Computed values

Calculations on Ir5Pt (space group Cmmm) with r²SCAN yield an Ir 5d PDOS at E_F (states/eV/Ir atom) of 1.05 and a Pt 5d PDOS at E_F (states/eV/Pt atom) of 0.64.